DFT results

Crystal, Space group, Functional, Result
monoclinic LaAlS3, P2_1/c, r2SCAN shifted to the HSE06 gap, refractive index at 589 nm (along b) 2.50; refractive index at 589 nm (at 52° from c) 2.54; refractive index at 589 nm (at 26° from a) 2.58
monoclinic MgSn2Se4, C2/m, r2SCAN+rVV10 shifted to the HSE06 gap, refractive index at 589 nm (at 20° from a) 4.06; refractive index at 589 nm (along b) 3.11; refractive index at 589 nm (at 40° from c) 3.51
monoclinic C7H2ClF3O2, P2_1/c, r2SCAN+rVV10 shifted to the HSE06 gap, refractive index at 589 nm (at 44° from a) 1.46; refractive index at 589 nm (at 28° from c) 1.91; refractive index at 589 nm (along b) 2.01
rhombohedral Ba2CePoO6, R-3, r2SCAN shifted to the HSE06 gap+SOC, refractive index at 589 nm (across c) 2.40; refractive index at 589 nm (along c) 2.37
rhombohedral GaCrF6, R-3, r2SCAN+U shifted to the HSE06 gap, refractive index at 589 nm (across c) 1.53; refractive index at 589 nm (along c) 1.54
NbO(AsO4), Pna21, r2SCAN shifted to the HSE06 gap, refractive index at 589 nm (along a) 1.93; refractive index at 589 nm (along b) 1.96; refractive index at 589 nm (along c) 2.03
monoclinic HgOsCl6, C2/c, r2SCAN+rVV10 shifted to the HSE06 gap, refractive index at 589 nm (along b) 2.14; refractive index at 589 nm (at 18° from a) 2.37; refractive index at 589 nm (at 38° from c) 2.57
monoclinic V2OF7, Cm, r2SCAN+U+rVV10 shifted to the HSE06 gap, refractive index at 589 nm (at 13° from a) 1.56; refractive index at 589 nm (at 33° from c) 1.69; refractive index at 589 nm (along b) 1.70